Calculated properties

r2SCAN gives Mn3InC (Pm-3m, cubic) a manganese phonon band centre of 194 cm^-1, an indium phonon band centre of 123 cm^-1 and a carbon phonon band centre of 540 cm^-1.

r²SCAN+rVV10 gives Bi2In4S9 (P2_1/m, monoclinic) a bismuth phonon band centre of 75 cm^-1, an indium phonon band centre of 116 cm^-1 and a sulfur phonon band centre of 233 cm^-1.

r2SCAN predicts that CaCO3 (P321, trigonal) has a calcium phonon band centre of 215 cm^-1, a carbon phonon band centre of 1010 cm^-1 and an oxygen phonon band centre of 495 cm^-1.

r²SCAN+rVV10 predicts that BaSrMgSb2 (Cmc21) has a barium phonon band centre of 74 cm^-1, a strontium phonon band centre of 112 cm^-1, a magnesium phonon band centre of 208 cm^-1 and an antimony phonon band centre of 98 cm^-1.

r2SCAN predicts that Ag4TeO5 (I4/m) has a silver phonon band centre of 91 cm^-1, a tellurium phonon band centre of 237 cm^-1 and an oxygen phonon band centre of 390 cm^-1.

r2SCAN gives InS (Pnnm, orthorhombic) an indium phonon band centre of 114 cm^-1 and a sulfur phonon band centre of 240 cm^-1.

r2SCAN predicts that Heusler ScPd2In (Fm-3m, cubic) has a scandium phonon band centre of 195 cm^-1, a palladium phonon band centre of 94 cm^-1 and an indium phonon band centre of 125 cm^-1.

r2SCAN predicts that sodalite-type Li4Be3(AsO4)3Cl has a lithium phonon band centre of 377 cm^-1, a beryllium phonon band centre of 673 cm^-1, an arsenic phonon band centre of 339 cm^-1, an oxygen phonon band centre of 506 cm^-1 and a chlorine phonon band centre of 132 cm^-1.

r2SCAN predicts that LiNdP4N8 (Pnma, orthorhombic) has a lithium phonon band centre of 427 cm^-1, a neodymium phonon band centre of 122 cm^-1, a phosphorus phonon band centre of 587 cm^-1 and a nitrogen phonon band centre of 655 cm^-1.

r2SCAN gives CaO3 (Aea2, orthorhombic) a calcium phonon band centre of 216 cm^-1 and an oxygen phonon band centre of 412 cm^-1.

r2SCAN predicts that La3FeInS7 (P6_3, hexagonal) has a lanthanum phonon band centre of 102 cm^-1, an iron phonon band centre of 125 cm^-1, an indium phonon band centre of 131 cm^-1 and a sulfur phonon band centre of 221 cm^-1.

r2SCAN gives BiTeO4 (C2) a bismuth phonon band centre of 100 cm^-1, a tellurium phonon band centre of 211 cm^-1 and an oxygen phonon band centre of 412 cm^-1.

r2SCAN gives Na5OsO6 (C2/m, monoclinic) a DOS-weighted average phonon frequency ωav of 318 cm^-1, a θD (from mean phonon frequency) of 610 K, a width of the largest phonon bandgap of 25 cm^-1, a zero-point vibrational energy of 59.1 meV/atom and a constant-volume specific heat capacity at 298 K of 0.601 kJ/(kg K).

r2SCAN gives ordered Ba0.5Sr0.5O (R-3m, rhombohedral) a barium phonon band centre of 100 cm^-1, a strontium phonon band centre of 133 cm^-1 and an oxygen phonon band centre of 262 cm^-1.

r2SCAN gives Zr2Ge (P-62m, hexagonal) a zirconium phonon band centre of 166 cm^-1 and a germanium phonon band centre of 175 cm^-1.

r2SCAN gives BaZr2F10 (C2/c) a barium phonon band centre of 91 cm^-1, a zirconium phonon band centre of 249 cm^-1 and a fluorine phonon band centre of 289 cm^-1.

r2SCAN gives MgGaF6 (Fm-3m, cubic) a DOS-weighted average phonon frequency ωav of 258 cm^-1, a θD (from mean phonon frequency) of 495 K, a width of the largest phonon bandgap of 122 cm^-1, a zero-point vibrational energy of 48.0 meV/atom and a constant-volume specific heat capacity at 298 K of 0.819 kJ/(kg K).

r2SCAN gives Ni7PtSi8 (P-1, triclinic) a nickel phonon band centre of 206 cm^-1, a platinum phonon band centre of 129 cm^-1 and a silicon phonon band centre of 310 cm^-1.

r2SCAN predicts that Sr2GdO4 (Pbam, orthorhombic) has a DOS-weighted average phonon frequency ωav of 243 cm^-1, a θD (from mean phonon frequency) of 466 K, a width of the largest phonon bandgap of 18 cm^-1, a zero-point vibrational energy of 45.2 meV/atom and a constant-volume specific heat capacity at 298 K of 0.386 kJ/(kg K).

r2SCAN gives Na3GaS3 (P2_1/c, monoclinic) a sodium phonon band centre of 143 cm^-1, a gallium phonon band centre of 187 cm^-1 and a sulfur phonon band centre of 209 cm^-1.

r²SCAN+rVV10 gives MgAsS3 (C2/m, monoclinic) a magnesium phonon band centre of 221 cm^-1, an arsenic phonon band centre of 231 cm^-1 and a sulfur phonon band centre of 238 cm^-1.

r²SCAN+rVV10 predicts that ZnPt3O8 (R-3m, rhombohedral) has a DOS-weighted average phonon frequency ωav of 386 cm^-1, a θD (from mean phonon frequency) of 740 K, a width of the largest phonon bandgap of 0 cm^-1, a zero-point vibrational energy of 71.8 meV/atom and a constant-volume specific heat capacity at 298 K of 0.281 kJ/(kg K).

r²SCAN+U+rVV10 predicts that RbCoCl3 (P6_3/mmc, hexagonal) has a rubidium phonon band centre of 60 cm^-1, a cobalt phonon band centre of 161 cm^-1 and a chlorine phonon band centre of 165 cm^-1.

r2SCAN gives zircon-type SmVO4 a samarium phonon band centre of 140 cm^-1, a vanadium phonon band centre of 431 cm^-1 and an oxygen phonon band centre of 429 cm^-1.